Q: What does PBE give for Cr3FeSi4 (R3)?
A: The volume of the unit cell (hexagonal axes) is 285.5 Å³ and the number of formula units Z is 3.

Task: estimate the PBE result for zinc-blende TiC (F-43m).
Answer: volume of the unit cell (Z = 4) 105.8 Å³ and volume per atom 13.22 Å³

Task: estimate the r2SCAN+rVV10 result for InGa2AlO6 (R3).
Answer: volume of the unit cell (hexagonal axes) 300.3 Å³ and number of atoms in the cell 30

Q: What does PET-OMat-S (machine-learned potential) give for Zr4PdLi (P4/mmm)?
A: The volume of the unit cell is 124.6 Å³, the number of formula units Z is 1 and the volume per atom is 20.77 Å³.

Task: estimate the r2SCAN result for Ta3NbV2C6 (P3m1).
Answer: volume of the unit cell 125.4 Å³ and number of atoms in the cell 12

Q: What does PET-OMat-S+D3(BJ) (machine-learned potential) give for C3H3BrN2O3 (P21/m)?
A: The volume of the unit cell (24 atoms) is 294.2 Å³.

Task: estimate the PBE result for monoclinic WO2 (P21/c).
Answer: volume of the unit cell 136.1 Å³ and number of formula units Z 4

Task: estimate the PBEsol result for Li2SnGeS4 (I-42m).
Answer: volume of the unit cell 315.4 Å³, number of formula units Z 2 and volume per atom 19.72 Å³

Q: What does r2SCAN give for Cs3Rb3Zn2O5 (Cm)?
A: The volume of the unit cell (26 atoms) is 619.8 Å³.

Task: estimate the PBE result for rock-salt NaF (Fm-3m).
Answer: volume of the unit cell (8 atoms) 104.9 Å³

Task: estimate the LDA result for NbPt2Si3 (Pmc21).
Answer: volume of the unit cell 178.9 Å³ and number of atoms in the cell 12

Q: What does r2SCAN give for η2-AlCu?
A: The volume of the unit cell is 273.4 Å³ and the number of formula units Z is 10.

Task: estimate the PBE result for HfZr (P-6m2).
Answer: volume of the unit cell (2 atoms) 45.84 Å³

Q: What does r2SCAN give for Hf2TaNbC4 (Cmmm)?
A: The volume of the unit cell is 188.3 Å³, the number of formula units Z is 2 and the volume per atom is 11.77 Å³.

Task: estimate the HSE06 result for MoRuRhCo (Pmm2).
Answer: volume of the unit cell 103.4 Å³, number of atoms in the cell 8 and volume per atom 12.93 Å³

Task: estimate the r2SCAN result for Zr2Cu2Ga3 (Cmcm).
Answer: volume of the unit cell (Z = 4) 457.0 Å³

Task: estimate the r2SCAN+rVV10 result for CaZr4Se8 (R-3m).
Answer: volume of the unit cell (hexagonal axes) 1009 Å³, number of formula units Z 3 and volume per atom 25.87 Å³

Task: estimate the PBEsol result for Y2PtTe (R3m).
Answer: volume of the unit cell (hexagonal axes, 12 atoms) 316.6 Å³

Task: estimate the r2SCAN result for Th6AsS4 (C2/m).
Answer: volume of the unit cell 567.8 Å³ and number of formula units Z 2

Task: estimate the LDA result for Na2TaNbO6 (Amm2).
Answer: volume of the unit cell 318.8 Å³ and number of formula units Z 2

Q: What does PBEsol give for InAlO3 (R-3)?
A: The volume of the unit cell (hexagonal axes) is 316.8 Å³ and the number of formula units Z is 6.

Q: What does r2SCAN+rVV10 give for Zn2GeS4 (I-42m)?
A: The volume of the unit cell is 291.5 Å³ and the number of atoms in the cell is 14.

Task: estimate the r2SCAN result for Ni3Cu4Au2 (C2/m).
Answer: volume of the unit cell 224.3 Å³, number of atoms in the cell 18 and volume per atom 12.46 Å³

Task: estimate the PET-OMAD-S (machine-learned potential) result for lithium metaniobate (P4mm) (remark: doubtful: the cells may differ in a second way, such as a distortion that only some of them made, so their differences needn't come from the stated change).
Answer: volume of the unit cell 62.36 Å³ and number of formula units Z 1